According to OFR2, tetragonal ScZrInGa (P4mm) has a unit cell volume (Z = 1) of 79.39 Å³ and a volume per atom of 19.85 Å³.